{"compound": "Sr₃Si₂P₄", "space_group": "C2/c, No. 15", "system": "for T = 300 K", "method": "r²SCAN+rVV10", "median heat-carrier MFP [nm]": 59, "median group velocity of heat-carrying phonons [km s⁻¹]": 2.8, "median phonon scattering time for heat-carrying modes [ps]": 18}
{"compound": "CaY2Au6", "space_group": "P6/mmm", "method": "r²SCAN", "imaginary part of the interband dielectric function at 0.5 eV": 72, "imaginary part of the interband dielectric function at 0.75 eV": 37, "imaginary part of the interband dielectric function at 1 eV": 22, "imaginary part of the interband dielectric function at 1.25 eV": 17, "imaginary part of the interband dielectric function at 1.5 eV": 15, "imaginary part of the interband dielectric function at 2 eV": 8.4}
{"compound": "MgMnSb₂S₄Br₂", "space_group": "C2/m, No. 12", "method": "r²SCAN+rVV10", "⟨V_Bader⟩(Mg) [Å^3]": 5.8, "⟨V_Bader⟩(Mn) [Å^3]": 11.7, "⟨V_Bader⟩(Sb) [Å^3]": 21.6, "⟨V_Bader⟩(S) [Å^3]": 25.5, "⟨V_Bader⟩(Br) [Å^3]": 33.7}
{"compound": "MgBeS₂", "space_group": "P4̄m2, No. 115", "method": "r²SCAN", "ΔH_f [eV atom⁻¹]": -1.34}
{"compound": "HgGaAlSe4", "space_group": "I-4", "method": "r²SCANh", "magnetic moment per atom [μB per atom]": 0.00}
{"compound": "Ba5Si4", "space_group": "C2/m", "method": "r²SCAN", "bulk modulus B [GPa]": 29}
{"compound": "Ni₉Rh₂Cu", "space_group": "P4/mmm, No. 123", "method": "r²SCAN+SOC", "MAE density [MJ/m³]": -0.54, "magnetocrystalline anisotropy energy [meV per magnetic atom]": -0.042, "spin magnetization μ₀M [T]": 0.76}
{"compound": "YAg₂AsSe₄", "space_group": "P2/m, No. 10", "method": "r²SCAN", "bulk modulus B [GPa]": 64.4}
{"compound": "Ba₂CdSb₂", "space_group": "Cmc2₁, No. 36", "system": "neutral interstitial Ba, 30-atom cell, chemical potentials of the pure elements", "method": "r²SCAN", "defect formation energy [eV]": 1.16}
{"compound": "Al5P4As", "space_group": "I-4", "system": "at 2 GPa", "method": "HSE06", "computed energy gap [eV]": 2.20}
{"compound": "rock-salt MgSe", "space_group": "Fm-3m", "system": "interstitial Mg", "method": "HSE06", "remark": "further charges may be stable", "(+1/+2) defect level above the top of the valence band [eV]": 2.58, "(+1/+2) defect level below the bottom of the conduction band [eV]": 0.08}
{"compound": "In₂B₃AsBi₄", "space_group": "R3m, No. 160", "method": "r²SCAN", "density of electronic states g(E) within roughly 0.2 eV on either side of the Fermi level [states/eV per atom]": 0.345}
{"compound": "TaPd₃/Si(111) Schottky contact", "method": "r²SCAN", "interface energy per unit area [J m⁻²]": -0.06}
{"compound": "RhBiAs", "space_group": "P21/c", "method": "r²SCAN", "absorption cross section per particle volume (C_abs/V) for a small sphere immersed in water, 400 to 700 nm [μm²/μm³]": 7.8, "absorption cross section per particle volume (C_abs/V) for a small sphere immersed in water, 700 to 1350 nm [μm²/μm³]": 2.8}
{"compound": "CsSrTmBr₆", "space_group": "P312, No. 149", "method": "r²SCAN+rVV10", "average electron effective mass [m₀]": 3.70}
{"compound": "BaSi6ON8", "space_group": "Imm2", "system": "at 600 K", "method": "r²SCAN", "phonon frequency below which 50% of the heat is carried [cm^-1]": 206, "phonon frequency below which 90% of the heat is carried [cm^-1]": 495}